We ran r2SCAN meta-GGA on Pb2HFBr2 in P-4m2 and found that its unit cell volume (6 atoms) is 133.5 Å³ and its volume per atom is 22.24 Å³.

When chalcopyrite AgAlS₂ is calculated with r2SCAN meta-GGA, the cell volume is 338.6 Å³ and the number of atoms in the cell is 16.

When orthorhombic ScCuSTe in Pmm2 is calculated with DFT (PBEsol), the unit cell volume is 82.66 Å³ and the number of atoms in the cell is 4.

When tetragonal Ti₄VRh₃ in I4/mmm is calculated with r2SCAN meta-GGA, the conventional cell volume is 233.3 Å³ and the number of formula units Z is 2.

When NbAl2C3 in P3 is calculated with r²SCAN+rVV10, the unit cell volume (72 atoms) is 900.7 Å³.

We ran r2SCAN meta-GGA on Ta4Nb3 in P6/mmm and found that its conventional cell volume is 129.1 Å³ and its number of atoms in the cell is 7.

We ran DFT (PBEsol) on tetragonal BaNbMnAs₂ in I4̄m2 and found that its volume of the unit cell (Z = 2) is 217.5 Å³ and its volume per atom is 21.75 Å³.

We ran MACE-MPA-0 (machine-learned potential) on orthorhombic YTaN₂O in Pmc2₁ and found that its unit cell volume is 131.8 Å³ and its number of atoms in the cell is 10.